DFT results

iron(II) tungstate (No. 13) | PBE | unit cell volume 150.4 Å³ | number of formula units Z 2
LuAlTa2O8 (P2/m) | PBEsol | volume of the unit cell (Z = 1) 137.8 Å³
GaO4TlZn (No. 160) | PBEsol | volume of the unit cell (hexagonal axes, Z = 3) 257.7 Å³
aluminium oxyfluoride (No. 31) | r2SCAN | volume of the conventional unit cell (6 atoms) 56.10 Å³ | volume per atom 9.350 Å³
rhombohedral CsGeCl3 (R3m) | HSEsol | unit cell volume (hexagonal axes) 467.7 Å³ | number of atoms in the cell 15
SSeZn2 (No. 123) | PBEsol | unit cell volume 68.54 Å³ | number of formula units Z 1
τ-manganese aluminum | LDA | cell volume V (2 atoms) 24.55 Å³ | volume per atom 12.27 Å³
GaInPSb (No. 129) | HSE06 | volume of the unit cell (8 atoms) 182.1 Å³ | volume per atom 22.76 Å³
BaGa3NaP4 (No. 215) | PET-MAD-S 1.6 (machine-learned potential) | unit cell volume (Z = 1) 234.2 Å³
MgNPb2Sb (No. 123) | PBEsol | conventional cell volume (Z = 1) 112.4 Å³
Mo3Sb (Pm-3n) | r2SCAN | unit cell volume 131.9 Å³ | number of formula units Z 2 | volume per atom 16.49 Å³
Sr2Sn (Pnma) | PBE | volume of the unit cell (Z = 4) 463.7 Å³
In3Al2P5 (R-3m) | MS1 | unit cell volume (hexagonal axes, 30 atoms) 565.9 Å³
Bi16TiO19(SO3)7 (P1) | HSE06 | cell volume V 960.0 Å³ | number of formula units Z 1
AlCo2Nb (No. 123) | PBEsol | unit-cell volume (4 atoms) 49.95 Å³ | volume per atom 12.49 Å³
Al3MnY (No. 221) | r2SCAN | unit cell volume 92.12 Å³ | number of atoms in the cell 5
YIn4N5 (I4/m) | PET-OMAD-S (machine-learned potential) | unit-cell volume 258.9 Å³ | number of formula units Z 2 | volume per atom 12.94 Å³
MnTe6VW (No. 156) | r2SCAN | unit cell volume 250.1 Å³ | number of atoms in the cell 9
AgTe2Y (No. 156) | r²SCAN+rVV10 | unit cell volume (Z = 1) 125.3 Å³ | volume per atom 31.32 Å³
BiP3Sc4 (No. 221) | SOGGA11 | cell volume V (Z = 1) 171.8 Å³
MgSiF6 (R-3) | r2SCAN | volume of the unit cell (hexagonal axes) 269.3 Å³ | number of atoms in the cell 24
C2NbW (No. 25) | r2SCAN | unit cell volume 43.92 Å³ | number of formula units Z 1 | volume per atom 10.98 Å³
Zr8Cu2AsP (P4/m) | r2SCAN | unit cell volume 460.9 Å³ | number of formula units Z 2
CaN2Zr (No. 166) | PET-OMat-S (machine-learned potential) | unit cell volume (hexagonal axes, Z = 3) 161.1 Å³